{"compound": "PdSrSbO₆", "space_group": "P312", "method": "r2SCAN", "V/N [Å³/atom]": 14.2}
{"compound": "In2GaSn3", "space_group": "C2/m", "method": "r2SCAN", "electron occupation of the 4p subshell per gallium atom": 2.1, "centroid of the occupied Ga 4p PDOS (EF = 0) [eV]": -3.68, "electron occupation of the 5s subshell per tin atom": 1.4, "centroid of the occupied Sn 5s PDOS (EF = 0) [eV]": -6.93, "electron occupation of the 5p subshell per tin atom": 2.4, "centroid of the occupied Sn 5p PDOS (EF = 0) [eV]": -2.87}
{"compound": "WRu₃ intermetallic", "space_group": "Pmmn", "method": "r2SCAN", "rms displacement of W along the a axis at 298 K [Å]": 0.058, "√⟨u_b²⟩ of W at 298 K [Å]": 0.053, "√⟨u_c²⟩ of W at 298 K [Å]": 0.054, "rms displacement of Ru along the a axis at 298 K [Å]": 0.055, "√⟨u_b²⟩ of Ru at 298 K [Å]": 0.052, "√⟨u_c²⟩ of Ru at 298 K [Å]": 0.052}
{"compound": "Sr₈AsP₃Br₄", "space_group": "R3̄m", "method": "r²SCAN + spin-orbit coupling", "valence-band spin splitting [meV]": 0.00, "VB spin-splitting coefficient α [eV Å]": 0.00, "energy separation of the spin-split conduction bands [meV]": 0.00, "linear spin-splitting coefficient of the conduction band [eV Å]": 0.00}